Calculated properties

## ordered InAs₀.₄Sb₀.₆ [C2/m, no. 12], neutral vacant Sb site (VSb) (site 1 of 2), supercell size: 30 atoms
DFT-HSE06 results
average DOS within approximately ±0.4 eV of the Fermi level: 0.370 states/eV per atom

## ordered Li₂Hf₀.₅Ti₀.₅O₃ [C2/c, no. 15]
DFT-r2SCAN results
net spin moment: 0.00 μ_B/atom

## Sm₄O₄Se₃ [Amm2, no. 38], CB electrons
DFT-HSE06 results
thermopower at 600 K for a doping level of 1e+18 cm⁻³: -571 uV/K
thermopower at 600 K for a doping level of 1e+19 cm⁻³: -375 uV/K
thermopower at 600 K for a doping level of 1e+20 cm⁻³: -194 uV/K
thermopower at 600 K for a doping level of 1e+21 cm⁻³: -60 uV/K

## Cs2Cd2Te2S [C2/m]
r²SCAN+rVV10 shifted to the HSE06 gap results
computed absorption onset relative to the band gap: 0.10 eV
optical absorption edge at 10 μm⁻¹ (direct transitions only): 2.98 eV
direct contribution to the absorption coefficient at 589 nm: 0.00 per μm
ideal solar cell efficiency for a 0.5 μm thick absorber with direct absorption only: 10.6 %

## FrAlTe2 [C2/c]
r²SCAN+rVV10 shifted to the HSE06 gap results
optical absorption edge at 1 μm⁻¹ (direct transitions only): 3.20 eV
computed absorption onset relative to the band gap: 0.50 eV
optical absorption edge at 10 μm⁻¹ (direct transitions only): 3.82 eV
direct contribution to the absorption coefficient at 589 nm: 0.00 per μm
ideal solar cell efficiency for a 0.5 μm thick absorber with direct absorption only: 2.7 %

## Sn₀.₆₆Zn₀.₂₉Si₀.₀₅O₁.₇₁ glass
r²SCAN+rVV10 results
remark: a learned potential made the glass
harmonic specific heat at 100 K: 0.173 J/g·K
harmonic specific heat at 150 K: 0.256 J/g·K
harmonic specific heat at 200 K: 0.320 J/g·K
harmonic specific heat at 250 K: 0.369 J/g·K
harmonic specific heat at 300 K: 0.405 J/g·K
harmonic specific heat at 400 K: 0.451 J/g·K

## ordered Mg₀.₅Zn₀.₅Ag [Imm2, no. 44]
DFT-r2SCAN results
E_f: -0.12 eV/atom

## ordered Mg₀.₅Zn₀.₅SiSb₁.₅P₀.₅ [P1, no. 1], +1.6% [001] uniaxial strain
DFT-HSE06 results
minimum optical phonon frequency ω_min at the Γ point (imaginary modes negative): 63.24 cm^-1

## Sb₃AsTe₃ [R3m, no. 160]
DFT-HSE06 results
computed energy gap: 0.05 eV

## BiAlAsO₆ [P-31c, no. 163]
r²SCAN with spin–orbit coupling results
remark: The undoped crystal's own electrons and holes change the coefficient by 10 μV/K or more up to 10²¹ per cm³ at 300 K, up to 10²¹ at 600 K and up to 10²¹ at 900 K, and the second set's often at heavier doping and lower temperature too. Those values hang on the overlap, and on giving electrons and holes the same relaxation time. r2SCAN can close a real gap. HSE06 gives these bands no gap
intrinsic Seebeck coefficient at 300 K with DOS scattering: 4 uV/K
intrinsic Seebeck coefficient at 600 K with DOS scattering: 12 uV/K
intrinsic Seebeck coefficient at 900 K with DOS scattering: 27 uV/K

## RuO2 on Ge(110)
DFT-r2SCAN results
interfacial energy: -1.92 J/m^2

## KTlSn₂F₆ [C2/c, no. 15]
DFT-r2SCAN results
electron occupation of the 5s subshell per tin atom: 1.5
DOS-weighted average of E − E_VBM over occupied Sn 5s states: -3.49 eV
electron occupation of the 5p subshell per tin atom: 1.0
DOS-weighted average of E − E_VBM over occupied Sn 5p states: -3.11 eV
electron occupation of the 2p subshell per fluorine atom: 5.6
DOS-weighted average of E − E_VBM over occupied F 2p states: -3.67 eV

## Ba₂FeZrO₆ [Fm-3m, no. 225]
r²SCAN+U results
remark: metallic, and in good metals electrons carry most of the heat
K/G: 2.21
longitudinal sound velocity vL: 6.19 km s⁻¹
sound velocity vT (shear mode): 3.29 km s⁻¹
mean sound velocity vm: 3.67 km s⁻¹
Debye temperature TD: 459 K
minimum lattice thermal conductivity: 1.2 W/(m K)

## MgLa₂Au₃Ga₄ [P-4m2, no. 115], neutral vacant Ga site (VGa) (site 2 of 3), supercell size: 30 atoms
DFT-PBEsol results
average DOS within approximately ±0.4 eV of the Fermi level: 0.560 states/eV per atom

## Ag₂ZnSnTe₄ [I-4, no. 82], start: HSE06, carriers: electrons
G0W0@HSE06, with spin-orbit coupling where it matters, at 300 K results
n-type DOS effective mass md* at the G₀W₀ level: 0.10 m₀

## CsNiPS₄ [I4/mcm, no. 140]
r²SCAN+rVV10 results
magnitude of CQ(S): 26.3 MHz
highest nuclear quadrupole resonance frequency of sulfur: 14.3 MHz